Simulation summary

| Crystal | Symmetry | System | Functional | Margin from the conduction edge up to the lowest empty d level by G0W0 from r2SCAN [eV] |
|---|---|---|---|---|
| calcite-type VBO3 | R-3c | start: r²SCAN | spin-polarised G0W0@r2SCAN | 0.00 |